Computed values

Within r²SCAN, SrZnGe (P63/mmc) is found to have a Re εr at 633 nm wavelength of 9.1 and an imaginary part of the dielectric function at 633 nm of 27.
Within r²SCAN, NbPt12In3 (#123) is found to have a Re εr at 633 nm wavelength of 2.2 and an imaginary part of the dielectric function at 633 nm of 43.
Within r²SCAN, gamma-Rh2Zn11 is found to have a Re εr at 633 nm wavelength of 0.76 and an imaginary part of the dielectric function at 633 nm of 28.
Within r²SCAN, TiTaFeRu (#216) is found to have a Re εr at 633 nm wavelength of 12 and an imaginary part of the dielectric function at 633 nm of 31.
Ti2Ga3 (#83) was studied in r²SCAN, where its Re εr at 633 nm wavelength equals 3.8 and its imaginary part of the dielectric function at 633 nm equals 20.
Within r²SCAN, Zr3Ag4Zn2 (#66) is found to have a Re εr at 633 nm wavelength of -12 and an imaginary part of the dielectric function at 633 nm of 35.
Mg4Rh2AgAu (#166) was studied in r²SCAN, where its Re εr at 633 nm wavelength equals -8.7 and its imaginary part of the dielectric function at 633 nm equals 11.
Within r²SCAN, YCo2P2 (#164) is found to have a Re εr at 633 nm wavelength of -3.9 and an imaginary part of the dielectric function at 633 nm of 15.
Within r²SCAN, SrMgAgSn2 (#119) is found to have a Re εr at 633 nm wavelength of 3.8 and an imaginary part of the dielectric function at 633 nm of 16.
C20H20F6PS12 (P1) was studied in r2SCAN+rVV10, where its Re εr at 633 nm wavelength equals 3.9 and its imaginary part of the dielectric function at 633 nm equals 0.09.
Within r²SCAN, AuAl (P21/m) is found to have a Re εr at 633 nm wavelength of -0.74 and an imaginary part of the dielectric function at 633 nm of 26.
LaAg3Au (I4mm) was studied in r²SCAN, where its Re εr at 633 nm wavelength equals -9.0 and its imaginary part of the dielectric function at 633 nm equals 12.
Ba4Zn3Ga (#25) was studied in r²SCAN, where its Re εr at 633 nm wavelength equals -3.2 and its imaginary part of the dielectric function at 633 nm equals 15.
Au2GaAl (#160) was studied in r²SCAN, where its Re εr at 633 nm wavelength equals -25 and its imaginary part of the dielectric function at 633 nm equals 20.
Within r2SCAN+rVV10, Ba2SrSiO (#123) is found to have a Re εr at 633 nm wavelength of 5.7 and an imaginary part of the dielectric function at 633 nm of 10.
Ba3Au4Zn2 (#12) was studied in r²SCAN, where its Re εr at 633 nm wavelength equals -6.3 and its imaginary part of the dielectric function at 633 nm equals 11.